Computed values

crystal & space group & functional & E$_{inv}$ (HSE06, negative for inverted bands) [eV] & bandgap calculated using HSE06 with SOC [eV] & HSE06 topologically non-trivial gap [eV] \\
\hline
Si2Te & Cmcm & HSE06 with spin-orbit coupling & 0.43 & 0.03 & 0.00 \\